Calculated properties

- MgCu (space group Pm3̄m, #221): r2SCAN shear modulus 41.8 GPa, Young's modulus 106 GPa, Poisson ratio 0.27, density 4.81 g/cm³, hydrostatic bulk modulus 77.0 GPa, universal anisotropy index 2.3
- Ti₄VIn₃ (space group P4/mmm, #123): r2SCAN shear modulus 53.4 GPa, Young's modulus 138 GPa, Poisson ratio 0.29, density 6.74 g/cm³, hydrostatic bulk modulus 109 GPa, universal anisotropy index 1.4
- LuPd₂Ag₂ (space group Cmmm, #65): PBEsol shear modulus 59 GPa, Young's modulus 155 GPa
- ordered Mg₀.₂₅Hg₀.₇₅Se (space group P4̄3m, #215): r2SCAN shear modulus 14 GPa, Young's modulus 39 GPa
- Sc₂MnAg (space group P4/mmm, #123): r2SCAN shear modulus 33.2 GPa, Young's modulus 86.6 GPa, Poisson ratio 0.30, density 5.34 g/cm³, hydrostatic bulk modulus 74.0 GPa, universal anisotropy index 0.76
- Ta5W (space group C2/m): r2SCAN shear modulus 73.4 GPa, Young's modulus 198 GPa, Poisson ratio 0.35, density 17.1 g/cm³, hydrostatic bulk modulus 216 GPa, universal anisotropy index 0.02
- ScPSe₂S₂ (space group P1̄, #2): r²SCAN+rVV10 shear modulus 13.7 GPa, Young's modulus 33.8 GPa, Poisson ratio 0.23, density 3.44 g/cm³, hydrostatic bulk modulus 18.1 GPa, universal anisotropy index 3.5
- K2TiP2 (space group Ibam): r²SCAN+rVV10 shear modulus 10.8 GPa, Young's modulus 28.9 GPa, Poisson ratio 0.33, density 2.17 g/cm³, hydrostatic bulk modulus 28.3 GPa, universal anisotropy index 2.8
- Tl₄NpO₅ (space group I4/m, #87): r²SCAN+rVV10 shear modulus 21 GPa, Young's modulus 54 GPa
- C₇H₉CoNO₇ (space group P1̄, #2): r²SCAN+U+rVV10 shear modulus 19.5 GPa, Young's modulus 50.3 GPa, Poisson ratio 0.29, density 2.12 g/cm³, hydrostatic bulk modulus 35.3 GPa, universal anisotropy index 2.3
- C₁₄H₈S₄ (space group Cc, #9): r²SCAN+rVV10 shear modulus 6.0 GPa, Young's modulus 15.3 GPa, Poisson ratio 0.28, density 1.65 g/cm³, hydrostatic bulk modulus 10.9 GPa, universal anisotropy index 3.8
- CaMgSe₂ (space group R3̄m, #166): r²SCAN+rVV10 shear modulus 39 GPa, Young's modulus 96 GPa
- MnNi₂Al₃ (space group Cmmm, #65): r2SCAN shear modulus 64 GPa, Young's modulus 167 GPa
- Sn₂B₂O₇ (space group C2/m, #12): r2SCAN shear modulus 116 GPa, Young's modulus 296 GPa
- MgHg₂Te₃ (space group Cmc2₁, #36): r²SCAN+rVV10 shear modulus 12.5 GPa, Young's modulus 34.0 GPa, Poisson ratio 0.36, density 6.53 g/cm³, hydrostatic bulk modulus 41.0 GPa, universal anisotropy index 0.35
- La₂Ir₂In (space group C2/c, #15): r2SCAN shear modulus 20.9 GPa, Young's modulus 58.4 GPa, Poisson ratio 0.40, density 10.8 g/cm³, hydrostatic bulk modulus 93.1 GPa, universal anisotropy index 0.47